Simulation summary

formula, space group, functional, energy of formation [eV per atom]
GePbCSn, P-4m2, DFT-HSE06, 0.84